{"formula": "CdCu3K4F12", "sg": "Im-3m, cubic", "xc": "r2SCAN+U", "magnetic moment [μB per atom]": 0.00}
{"formula": "AlMnVB2", "sg": "Amm2, orthorhombic", "xc": "r²SCAN", "magnetic moment [μB per atom]": 0.00}
{"formula": "Ge2Se3", "sg": "R-3m, rhombohedral", "xc": "optB86b-vdW", "magnetic moment [μB per atom]": 0.00}
{"formula": "NiPdCo2Ru4", "sg": "Amm2, orthorhombic", "case": "fixed Fe4Co2PdNi cell", "xc": "HSE06", "magnetic moment [μB per atom]": 0.97}
{"formula": "CoNi2Se4", "sg": "Cm, monoclinic", "xc": "r2SCAN+rVV10", "magnetic moment [μB per atom]": 0.02}
{"formula": "CdSrK2P2", "sg": "Pmc21, orthorhombic", "xc": "r²SCAN", "magnetic moment [μB per atom]": 0.00}
{"formula": "MoSc3N4", "sg": "I-43m, cubic", "xc": "HSEsol", "magnetic moment [μB per atom]": 0.00}
{"formula": "Y4FeRuCo2", "sg": "Pm", "case": "+1.5% biaxial strain in the (010) plane, other dimensions held", "xc": "HSE06", "remark": "doubtful: the cell isn't fully relaxed", "magnetic moment [μB per atom]": 0.60}
{"formula": "AlSn5Co6", "sg": "Cmmm, orthorhombic", "case": "ε_biax = +2.4% in the (010) plane", "xc": "HSE06", "magnetic moment [μB per atom]": 0.48}
{"formula": "Re2W4CN", "sg": "P-6m2, hexagonal", "xc": "r²SCAN", "magnetic moment [μB per atom]": 0.00}
{"formula": "CuPt5Pd4", "sg": "P4/mmm, tetragonal", "xc": "r²SCAN", "magnetic moment [μB per atom]": 0.23}
{"formula": "Ca5Al6O14", "sg": "Cmc21", "xc": "r²SCAN", "magnetic moment [μB per atom]": 0.00}
{"formula": "Hf3In2N4", "sg": "P-3m1, trigonal", "xc": "r²SCAN", "magnetic moment [μB per atom]": 0.00}
{"formula": "ordered In0.25Al0.75Sb", "sg": "P-43m, cubic", "xc": "r2SCAN+rVV10", "magnetic moment [μB per atom]": 0.00}
{"formula": "Zr2Si3", "sg": "Pmmn, orthorhombic", "xc": "r²SCAN", "magnetic moment [μB per atom]": 0.00}
{"formula": "Ni3Sc", "sg": "P63/mmc, hexagonal", "xc": "r²SCAN", "magnetic moment [μB per atom]": 0.14}